DFT results

| Formula | Symmetry | Theory | Result |
|---|---|---|---|
| SrCa2Ni9 | R-3m | r2SCAN meta-GGA | unit cell volume (hexagonal axes, 36 atoms) 524.2 Å³ |
| Cu6AsP2 | P-3m1 | r2SCAN+rVV10 | volume of the unit cell (Z = 1) 124.6 Å³ |
| tantalum niobium phosphide Ta2Nb3P5 | Amm2 | DFT (PBE) | volume of the unit cell 319.5 Å³; number of formula units Z 2 |
| Zr2NbMo3 intermetallic | R-3m | DFT (PBEsol) | unit cell volume (hexagonal axes) 328.0 Å³; number of atoms in the cell 18 |
| scandium aluminum nitride ScAlN2 | P-4m2 | MACE-MPA-0 (machine-learned potential) | unit cell volume 50.05 Å³; number of formula units Z 1 |
| Ti2SnN | P63/mmc | r2SCAN meta-GGA | unit cell volume (8 atoms) 116.0 Å³ |
| potassium magnesium titanium fluoride K2Mg4TiF14 | C2/m | r2SCAN meta-GGA | volume of the unit cell (84 atoms) 1053 Å³; volume per atom 12.53 Å³ |
| rutile WO2 | P42/mnm | DFT (PBE) | cell volume V 67.89 Å³; number of atoms in the cell 6; volume per atom 11.32 Å³ |
| Mg | Im-3m | AM05 | volume of the unit cell 44.85 Å³; number of atoms in the cell 2 |
| lanthanum silver bismuth fluoride LaAgBiF | P4/nmm | r2SCAN meta-GGA | unit-cell volume 178.5 Å³; number of atoms in the cell 8 |
| cobalt osmium silicide Co3Os2Si | P63/mmc | r2SCAN meta-GGA | cell volume V 139.2 Å³; number of formula units Z 2 |
| AgCuS | Cmcm | DFT (PBEsol) | unit cell volume 213.0 Å³; number of formula units Z 4 |
| iridium cobalt silicide IrCo2Si6 | P-3m1 | SevenNet-l3i5 (machine-learned potential) | conventional cell volume 122.7 Å³; number of atoms in the cell 9; volume per atom 13.63 Å³ |
| WMo2Pt intermetallic | P4/mmm | EAM (force field) | cell volume (Z = 1) 67.02 Å³ |
| Y2AsI2 | P-3m1 | r2SCAN+rVV10 | unit-cell volume (5 atoms) 157.9 Å³; volume per atom 31.58 Å³ |
| scandium indium aluminum nitride Sc2InAlN4 | Pmmm | PET-MAD-S 1.6 (machine-learned potential) | conventional cell volume 87.49 Å³; number of formula units Z 1; volume per atom 10.94 Å³ |